DFT results

compound; symmetry; case; theory; result
InIBr; C2; -; r²SCAN+rVV10; formation energy per atom -0.7 eV/atom
ordered AgIn₀.₅Ga₀.₅Se₂(101) surface; I-4; Ag termination above Se, from the bulk band edges; r²SCAN+rVV10; E_vac − E_VBM 5.5 eV